Task: estimate the HSE06@PBE result for CNNaO (R3m).
Answer: computed energy gap 5.9 eV

Task: estimate the PET-OMAD-S (machine-learned potential) result for perovskite-type BRh3Y.
Answer: bulk modulus K 187 GPa

Task: estimate the DFT (PBEsol) result for S4SrW (I4_1/a) (remark: doubtful).
Answer: average ε∞ 6.526 and static refractive index n(0) averaged over directions 2.555

Q: What does PBEsol, for one domain at 0 K give for Li2HgBr4 (Pc)?
A: The absolute value of the piezoelectric charge constant d33 along the c axis is 21.5 pC/N.

Q: What does optB88-vdW give for NaNbS2 (P63/mmc) (-0.5% uniaxial strain along [0001])?
A: The CBM effective mass is 0.57 m_e.

Q: What does r2SCAN give for ZnTe, doped with 10^18.35 cm⁻³ As, grown at 950 °C with anion share 0.42 (remark: in holes, at the solubility limit)?
A: The log10 doping limit (cm⁻³) is 20.25.

Q: What does DFT (r2SCAN) give for B2LaOs2 (Fddd)?
A: The magnetization M is 0.0 μB/atom.

Q: What does DFT (r2SCAN) give for Li2Se2Zn (P3m1)?
A: The hot-electron scattering time for polar LO-phonon emission is 12.3 fs, the hot-electron energy loss rate due to polar optical phonons is 2.232 eV/ps, the me* (hot electrons) is 0.190 m_e, the hot-hole Fröhlich scattering time for phonon emission is 5.2 fs, the Fröhlich cooling rate of a hot hole is 5.314 eV/ps and the effective mass of hot holes is 1.279 m_e.

Task: estimate the r2SCAN+rVV10 result for O7STe2 (Pmn2_1).
Answer: formation energy -1.3 eV per atom

Q: What does HSE06, on the structure from r2SCAN, of the electrons alone, at long wavelengths give for AlF4Na (P2_1/m)?
A: The refractive index from the HSE06 hybrid functional is 1.364 and the birefringence at the HSE06 level is 0.011.

Q: What does PBEsol with the coupling to phonons give for AgAu5 (P4/mmm)?
A: The electronic specific heat coefficient γ is 4.62 mJ/(mol K²).

Q: What does r2SCAN+U+rVV10 give for ordered WBr1.5Cl1.5 (Pmmn)?
A: The maximum local magnetic moment is 1.85 μ_B, the μ0M is 0.00 T and the min(E_non-FM) − EFM is -226 meV per magnetic atom.

Q: What does r2SCAN linear response, Monte Carlo give for Li2O3Re (C2/m)?
A: The Néel temperature from linear-response theory is 488 K.

Q: What does hybrid DFT (HSE06) give for KPdRhF6 (P4mm)?
A: The magnetization M is 0.0 μB/atom.

Task: estimate the DFT (PBEsol) result for GaAl3N4 (P-4m2) (+2% uniaxial strain along [001]).
Answer: lowest zone-center optical phonon frequency (negative if imaginary) 179.4 cm-1

Task: estimate the DFT (r2SCAN) result for I5LiZn (P1).
Answer: static εr 8